Calculated properties

crystal, space group, system, theory, remark, result
tetragonal IrPt₃, P4/nmm, -, PBEsol, -, density of states N(E) averaged over approximately EF ± 0.2 eV 1.456 states/eV per atom
Hf7ZrO16, P1, -, HSE06, -, calculated energy band gap 5.9 eV
orthorhombic ZnBeSe₂, Pmn2₁, CB electrons, r2SCAN+SOC, -, maximum S²σ/τ at 300 K for abs(S) ≥ 100 μV/K 24 ×10¹⁰ W/(m K² s)
monoclinic BaAsSe₃, P2₁/c, "O substitutional on Se, 4e site at (0.13, 0.19, 0.95), most favorable growth conditions for the defect", r2SCAN+rVV10 with HSE06 band edges, further charges may be stable, formation energy E_f of the defect with charge +1 for a Fermi level at the top of the valence band 0.53 eV; formation energy E_f of the defect with charge 0 for a Fermi level at the top of the valence band 0.56 eV
orthorhombic nickel(II) arsenate, -, -, r2SCAN+U, -, m*_DOS (electrons) 0.24 m0; effective DOS Nc (T = 300 K) 3e+18 cm⁻³; ΔE to next CB (same spin) 0.56 eV; energy separation to the opposite-spin conduction band minimum 0.08 eV; effective mass of a hole (m*h) 2.5 m0; DOS effective mass m*_DOS (holes) 1.7 m0
monoclinic Sc₂Ti₄Cu₃N₃, C2/c, -, r2SCAN, -, 2p orbital population per N atom (occupied states) 4.1; N 2p-band center vs. EF (occupied states) -5.10 eV
tetragonal La₂YMgC, P4/mmm, -, r2SCAN, "metallic, and in good metals electrons carry most of the heat", bulk/shear modulus ratio 1.57; longitudinal wave velocity 4.61 km s⁻¹; transverse speed of sound 2.71 km s⁻¹; average sound velocity 3.00 km s⁻¹; Debye characteristic temperature 293 K; minimum lattice contribution to the thermal conductivity 0.60 W m⁻¹ K⁻¹
cubic TiPdZn₂, F4̄3m, -, HSE06, -, density of states N(E) averaged over approximately EF ± 0.2 eV 0.358 states/eV per atom; ⟨vF⟩ 4.239 10⁵ m/s